{"formula": "Ca1 In4 Rh1", "sg": "Pmma, no. 51", "xc": "HSE06+SOC", "S (undoped, 300 K) [uV/K]": 1, "S (undoped, 600 K) [uV/K]": 1, "S (undoped, 900 K) [uV/K]": 2}
{"formula": "ordered CsCd0.5Zn0.5Sb", "sg": "Ibam, no. 72", "xc": "r²SCAN+rVV10", "first-neighbor distance r(Zn–Sb) [angstrom]": 2.80, "first-neighbor distance r(Cd–Sb) [angstrom]": 2.96, "first-neighbor distance r(Cs–Sb) [angstrom]": 3.68}